Computed values

| compound | symmetry | method | vibrational entropy at 50 K [J/(mol K)] | vibrational entropy at 100 K [J/(mol K)] | vibrational entropy at 200 K [J/(mol K)] | vibrational entropy at 298 K [J/(mol K)] | vibrational entropy at 600 K [J/(mol K)] | vibrational entropy at 1000 K [J/(mol K)] |
|---|---|---|---|---|---|---|---|---|
| monoclinic K$_3$NpO$_4$(O$_2$) | P2$_1$/c, No. 14 | r2SCAN | 31 | 92 | 198 | 276 | 433 | 556 |